Simulation summary

## Ca8CrMo15O32 (C2/m)
r²SCAN+U results
volume of the conventional unit cell (112 atoms): 1513 Å³
volume per atom: 13.51 Å³

## Pt2AgSn (Fm-3m)
rev-vdW-DF2 results
volume of the unit cell (16 atoms): 279.6 Å³

## monoclinic CoMgO$_{2}$ (P2$_{1}$/m, monoclinic)
r²SCAN+U results
unit-cell volume (Z = 4): 151.8 Å³

## hexagonal close-packed Ir
PET-OMat-S (machine-learned potential) results
unit cell volume (2 atoms): 29.13 Å³